[r2SCAN+rVV10 with HSE06 band edges] orthorhombic silicon disulfide, substitutional Ti impurity at the Si site: zero phonon line (hole capture at charge -1) = 2.93 eV, relaxation energy (hole capture at charge -1) = 0.32 eV, mean phonon energy (hole capture at charge -1) = 50 meV, lower bound on the Huang Rhys factor (hole capture at charge -1) = 6.4, classical barrier to nonradiative capture (hole capture at charge -1) = 5.27 eV, emission peak if radiative (hole capture at charge -1) = 2.61 eV
[DFT-HSE06] GeNi3Si2Ti3 in P-62m, (10-10) surface, 15.8 Å thin film (remark: doubtful: it includes the strain energy of another functional's geometry): surface energy = 2.82 J/m2
[DFT-r2SCAN] strontium disilicide in P6_3/mmc: resistivity from phonons at 300 K (in the basal plane) = 22.62 μΩ cm, resistivity from phonons at 300 K (along c) = 26.38 μΩ cm, electron-phonon coupling constant λ = 0.379, electrons' mean free path at 300 K = 10.22 nm
[DFT-r2SCAN] TlPdF3 in Pm-3m: highest phonon frequency = 477 cm-1, highest longitudinal phonon frequency at gamma = 477 cm-1, mean phonon frequency = 173 cm-1, Debye temperature of the mean phonon frequency = 332 K, widest phonon gap = 106 cm-1, zero point energy = 32.2 meV/atom
[DFT-r2SCAN] Au2Sc3Y in Pmc2_1: reflectance (450 nm) = 46 %, reflectance (550 nm) = 44 %, reflectance (633 nm) = 53 %, reflectance (650 nm) = 53 %
[DFT-r2SCAN] Au2SnTm2 in P4_2/mnm: shear modulus = 42.3 GPa, Young's modulus = 110 GPa, Poisson ratio = 0.31, density = 12.7 g/cm³, hydrostatic bulk modulus = 94.7 GPa, universal anisotropy index = 0.32
[r2SCAN+rVV10] amorphous Ge43Se40Te17 (remark: a learned potential made the glass; this method failed its lab check; its conductivities tend to be low): Allen-Feldman thermal conductivity at 300 K = 0.162 W/(m K), thermal diffusivity at 300 K = 0.119 mm²/s
[DFT-r2SCAN] monoclinic zirconium oxide, F interstitial paired with the F interstitial (remark: the host may rearrange around F_i–F_i(0)): transition level above valence band (0/-2) = 1.42 eV
[r2SCAN, against HSE06's band edges] Sc2Ge2O7 in Fd-3m, interstitial Na: defect's donor level, below the conduction-band bottom = 0.89 eV, defect's deepest level, from the nearer band edge = 0.89 eV
[HSEsol] Li2Pt3B in P4332: energy of formation = -0.63 eV/atom
[r2SCAN+rVV10] Ir2Sb3Sr3 in Cmcm: states at the Fermi level per eV per atom of its element (Sr 4d) = 0.39, states at the Fermi level per eV per atom of its element (Ir 5d) = 0.72, states at the Fermi level per eV per atom of its element (Sb 5s) = 0.029, states at the Fermi level per eV per atom of its element (Sb 5p) = 0.41
[DFT-r2SCAN] C4Ca3Ni in C2/m: unscreened plasma energy of free electrons = 2.96 eV, least unscreened plasma energy over polarisations = 2.32 eV, lowest plasmon = 4.07 eV, width of clear window above plasmon = 0.00 eV, sunlight absorbed by an opaque piece = 64 %, daylight through a 10 nm film = 56 %